Computed values

Task: estimate the r²SCAN result for Cu3Ag2Al2 (space group C2/m).
Answer: width of the hyperbolic region 0.00 eV and average interband contribution to Im(ε) in the 800–2500 nm range 23

Task: estimate the r²SCAN result for CuAl2-type AgIn2.
Answer: width of the hyperbolic region 0.00 eV and average interband contribution to Im(ε) in the 800–2500 nm range 51

Task: estimate the r²SCAN result for tetragonal ordered Zr1.5Ti0.5Cu (space group #123).
Answer: width of the hyperbolic region 0.00 eV and average interband contribution to Im(ε) in the 800–2500 nm range 46

Task: estimate the r²SCAN result for Pd5SbTe (space group P4/mmm).
Answer: width of the hyperbolic region 0.00 eV and average interband contribution to Im(ε) in the 800–2500 nm range 25